Computed values

- K2TeBr4I2 (I4/m), Bi substituting for Te, 1 in 4: HSE06 hybrid DFT calculated largest eigenvalue gap in the neighborhood of the Fermi level 2.168 eV, calculated gap between the highest occupied and lowest unoccupied levels 0.123 eV, net magnetic moment of the simulation cell (spin only) 1 μB, largest single-site spin moment (m_max) 0.151 μB
- LaRu6Ge3Si (P-6m2): r2SCAN meta-GGA (remark: metallic, and in good metals electrons carry most of the heat) ratio of bulk modulus to shear modulus 2.22, longitudinal sound velocity vL 5.80 km s⁻¹, sound velocity vT (shear mode) 3.08 km s⁻¹, average sound velocity 3.44 km s⁻¹, TD 410 K, amorphous limit of the lattice thermal conductivity 1.1 W m-1 K-1
- Be(SCN)₂ (#156): r2SCAN+rVV10 crystal density 2.05 g/cm^3, energy above the convex hull of competing phases 429 meV per atom, E_coh per atom 4.94 eV atom⁻¹
- ZnScN (#129): PET-MAD, harmonic, on a structure that the potential relaxed and DFT didn't frequency of the softest zone-centre optic mode with a machine-learning interatomic potential (negative when imaginary) 15 1/cm, ML-potential frequency of the top Gamma-point phonon excluding the LO shift 623 1/cm, minimum phonon frequency over cell-doubling q-points with a machine-learned interatomic potential (negative values denote imaginary frequencies) -65 1/cm, MLIP minimum phonon frequency ω_min (negative if imaginary, otherwise 0) -65 1/cm, highest phonon frequency from a machine-learned interatomic potential 642 1/cm
- Te₂O₃F₂ (#2), Te-site Sb, 2i site at (0.36, 0.03, 0.76), under the growth conditions most favorable for the defect: r2SCAN+rVV10 with HSE06 band edges (remark: further charges may be stable) energy of formation for net charge +1 with the electron chemical potential at the VBM -0.48 eV, energy of formation for net charge -1 with the electron chemical potential at the VBM 2.79 eV
- Ba₃SnTeS₄ (#63): r2SCAN+rVV10 formation energy relative to the convex hull 10 meV per atom, E_coh per atom 4.57 eV atom⁻¹, crystal density 4.66 g/cm^3, formation energy with SOC -1.793 eV atom⁻¹
- Ba₂Pd₆GaSi (#12): r2SCAN meta-GGA abs(CQ) for Ga 57.0 MHz, highest zero-field quadrupole resonance frequency of the Ga nuclei 28.8 MHz, electric field gradient (EFG) Vzz at silicon nuclei -4.37 ×10²¹ V/m², EFG asymmetry parameter η at the Si site 0.18
- BaZnO₂ (#152): r2SCAN meta-GGA RMS displacement per Cartesian direction of O atoms at 0 K 6.4 pm, RMS displacement per Cartesian direction of O atoms at 300 K 10.9 pm, RMS displacement per Cartesian direction of Zn atoms at 0 K 4.2 pm, RMS displacement per Cartesian direction of Zn atoms at 300 K 8.7 pm, RMS displacement per Cartesian direction of Ba atoms at 0 K 3.9 pm, RMS displacement per Cartesian direction of Ba atoms at 300 K 9.7 pm
- Sr3LuBi3 (Pnma): strained cells' stresses (r2SCAN+rVV10) longitudinal elastic stiffness given to AMSET 57 GPa
- Pd₅In (#65): r2SCAN meta-GGA maximum first-shell bond length around palladium 2.825 angstrom
- K₂Ca₂Si₂O₇ (#162): r2SCAN meta-GGA net magnetization 0.00 μB/atom
- rock-salt AgCl: r2SCAN, Reuss's bound at 300 K bulk modulus K 45 GPa; vs observed: bulk modulus 44.1 GPa (298 K, adiabatic)